{"compound": "inverse perovskite Ba3GeO", "space_group": "Pnma, #62", "method": "r2SCAN + SOC", "remark": "The undoped crystal's own electrons and holes change the coefficient by 10 μV/K or more up to 10¹⁹ per cm³ at 600 K and up to 10²⁰ at 900 K, and the second set's often at heavier doping and lower temperature too. Those values hang on the gap, and on giving electrons and holes the same relaxation time. r2SCAN usually makes a gap too narrow. HSE06 gives these bands a gap of 0.57 eV", "a-axis Seebeck coefficient αa (undoped, T = 300 K) [μV/K]": -121, "a-axis Seebeck coefficient αa (undoped, T = 600 K) [μV/K]": -47, "a-axis Seebeck coefficient αa (undoped, T = 900 K) [μV/K]": -49, "intrinsic Seebeck coefficient along the b axis at 300 K [μV/K]": -423, "intrinsic Seebeck coefficient along the b axis at 600 K [μV/K]": -152, "intrinsic Seebeck coefficient along the b axis at 900 K [μV/K]": -72}